CrO3Yb [Pnma]
functional: r²SCAN+U
net magnetic moment: 0.00 μB/formula unit

B2 CoFe [Pm-3m]
functional: PW91
net magnetic moment: 4.47 μB/formula unit

C16Cl6PdRb4 [Pm]
functional: r²SCAN+rVV10
net magnetic moment: 0.00 μB/formula unit

Cd4Nb3O14Sb [R-3m]
functional: r²SCAN
net magnetic moment: 0.00 μB/formula unit

L10 CuNi
functional: GGA-PBE
remark: doubtful
net magnetic moment: 0.15 μB/formula unit

Fe2MnNi3P2 [C2]
functional: GGA-PBE
remark: another spin order may be lower
net magnetic moment: 6.79 μB/formula unit

MnCo4Pd [P2/m]
functional: N12
remark: another spin order may be lower
net magnetic moment: 10.23 μB/formula unit

O24Pb8VZr7 [Pm-3m]
functional: r²SCANh
remark: the magnetic order is undecided
net magnetic moment: 1.00 μB/formula unit

RbCaReO5 [Cmcm]
functional: r²SCAN
net magnetic moment: 0.00 μB/formula unit

CsAg2InS3 [P21/c]
functional: r²SCAN+rVV10
net magnetic moment: 0.00 μB/formula unit

Cr3La4O18Os3 [Cm]
functional: r²SCAN
net magnetic moment: 0.00 μB/formula unit

FeLi4Ni3O8 [R-3m]
functional: r²SCAN
net magnetic moment: 8.0 μB/formula unit

F4InTi [P-43m]
functional: HSE
remark: another spin order may be lower
net magnetic moment: 1.00 μB/formula unit

BC3N [R-3m]
functional: r²SCAN
net magnetic moment: 0.00 μB/formula unit

Tb4GeTe3 [Cmmm]
functional: r²SCAN+rVV10
remark: 4f moments left out
net magnetic moment: 0.00 μB/formula unit

Cl2GdH [P63/mmc]
functional: r²SCAN+rVV10
net magnetic moment: 0.00 μB/formula unit

RbEu(NH2)3 [C2/c]
functional: r²SCAN
net magnetic moment: 6.90 μB/formula unit

Ba3O7Zr2 [I4/mmm]
functional: r²SCANh
net magnetic moment: 0.00 μB/formula unit

Ga2Sc3Tc [P-3m1]
functional: r²SCAN
net magnetic moment: 0.00 μB/formula unit

CoIr3Ni2Si3 [P3m1]
functional: DFT-LDA
remark: another spin order may be lower
net magnetic moment: 0.71 μB/formula unit

IrPtSe3Te [Pm]
functional: r²SCAN
net magnetic moment: 0.00 μB/formula unit

Nb4CoRh5 [P-1]
functional: r²SCAN
net magnetic moment: 0.00 μB/formula unit

MnLi2SiTe4 [I-42m]
functional: r²SCANh
remark: another spin order may be lower
net magnetic moment: 5.00 μB/formula unit

Ca3Mg2 [R-3m]
functional: r²SCAN+rVV10
net magnetic moment: 0.00 μB/formula unit